First-principles data

In experiments on LaPt2Si2 (CaBe2Ge2 type, P4/nmm), the band gap is 0 eV (a metal, no gap). Calculations on LaPt2Si2 in I4/mmm with optB86b-vdW+U+SOC yield a theoretical band gap of 0.00 eV.

Calculations on a barium substitutional on cesium in Cs3ZnH5 in I4/mcm, tetragonal (Wyckoff site 8h, x = 0.18, y = 0.68, z = 0) with r2SCAN with HSE06 band edges (remark: further charges may be stable) yield a unpaired electrons (charge +1) of 0.00 and a unpaired electrons (charge 0) of 1.

With Boltzmann equation in r2SCAN, we obtain for Cs4B6Bi5Sb6 in R3 a mean width of the phonons, as a share of their frequency, in r2SCAN at 300 K of 3.9 %.

With GW (G0W0@r2SCAN), we obtain for HgZn3S4 in P-43m, cubic a theoretical band gap of 2.59 eV.

With PBEsol+SOC, we obtain for Sc2Ga2Te in R-3m, rhombohedral a plasma energy of 2.7 eV, a root mean square Fermi speed of 0.54 ×10⁶ m/s, a states of both spins at Fermi level of 0.20 per eV per atom, an electron phonon coupling lambda of 0.14, a transport electron phonon coupling of 0.15 and a phonon energy below which half of the transport coupling lies of 23 meV.

With r²SCAN, we obtain for Zr4V3Mn5 in Amm2, orthorhombic a shear modulus of 57.0 GPa, a Young's modulus of 137 GPa, a Poisson ratio of 0.20, a density of 6.65 g/cm³, a hydrostatic bulk modulus of 75.0 GPa and a universal anisotropy index of 0.36.

Calculations on K2NpW3O12 in R-3m, rhombohedral with r²SCAN yield a nearest neighbours (W–O) of 1.89 Å, a nearest neighbours (Np–O) of 2.22 Å and a nearest neighbours (K–O) of 2.78 Å.

With r2SCAN+rVV10, we obtain for Zn4PF5 in Cmcm, orthorhombic a theoretical least direct gap of 1.35 eV.

Calculations on LiMgPd4Sn2 in R-3m with r²SCAN yield a formation energy of -0.65 eV/atom.

Calculations on amorphous Si40N40O20 with r2SCAN+rVV10 (remark: a learned potential made the glass; this method failed its lab check; its conductivities tend to be low) yield a Allen-Feldman thermal conductivity (100 K) of 0.470 W/(m K), a Allen-Feldman thermal conductivity (150 K) of 0.750 W/(m K), a Allen-Feldman thermal conductivity (200 K) of 0.967 W/(m K), a Allen-Feldman thermal conductivity (250 K) of 1.13 W/(m K), a Allen-Feldman thermal conductivity (400 K) of 1.43 W/(m K) and a Allen-Feldman thermal conductivity (500 K) of 1.53 W/(m K).

Calculations on ScAl(BO3)2 in R-3, rhombohedral with r²SCAN yield an electronic permittivity by r2SCAN of 3.37.

Calculations on Nb2NiP in P21/m with r²SCAN yield a unscreened plasma energy of free electrons of 3.37 eV, a least unscreened plasma energy over polarisations of 2.80 eV, a lowest plasmon of 20.33 eV, a sunlight absorbed by an opaque piece of 45 %, a daylight through a 10 nm film of 20 % and a width of hyperbolic range of 0.00 eV.